Computed values

ZrScCo4Si4 (Cmmm, No. 65) was studied in vdW-DF, where its cell volume (Z = 2) equals 283.8 Å³.
Ag2TaNbO6 (R3) was studied in r²SCAN, where its unit-cell volume (hexagonal axes, 30 atoms) equals 365.4 Å³ and its volume per atom equals 12.18 Å³.
Ce4Mn4Si3Ge (I4mm, No. 107) was studied in HSE, where its cell volume V equals 441.3 Å³, its number of formula units Z equals 2 and its volume per atom equals 18.39 Å³.
Within r²SCAN, cubic mercuric fluoride is found to have a unit cell volume (12 atoms) of 170.8 Å³.
Within HSE, Ga3Te2 (C2/m, No. 12) is found to have a volume of the unit cell (10 atoms) of 250.9 Å³ and a volume per atom of 25.09 Å³.
Within optPBE-vdW, NbZrAg (I4mm, No. 107) is found to have a cell volume (6 atoms) of 116.9 Å³.
Within r2SCAN+rVV10, Hf3Ru2Au (P4/mmm, No. 123) is found to have a unit cell volume of 105.4 Å³ and a number of atoms in the cell of 6.
RbInO2 (P3_121, No. 152) was studied in r2SCAN+rVV10, where its unit cell volume (Z = 3) equals 235.9 Å³.
Na4InBr5 (I4/m, No. 87) was studied in HSEsol, where its conventional cell volume (20 atoms) equals 560.2 Å³ and its volume per atom equals 28.01 Å³.
Within GGA-PBEsol, Ba2Zn3 (P-3m1, No. 164) is found to have a volume of the conventional unit cell (5 atoms) of 155.6 Å³.
ScIrCoB2 (I-4m2, No. 119) was studied in HSE, where its volume of the unit cell (Z = 2) equals 112.0 Å³.
Within GGA-PBEsol, Ta2W2CN3 (P3m1) is found to have a unit cell volume (8 atoms) of 83.48 Å³.